When Bi₂Sr₂O₂Te₃ (C2/m) is calculated with r²SCAN+rVV10 and r²SCAN, the averaged LO-phonon energy E_LO is 20 meV.

We ran r²SCAN+rVV10 and r²SCAN on Bi₂GeSe₄ (R3m) and found that its averaged LO-phonon energy E_LO is 17 meV.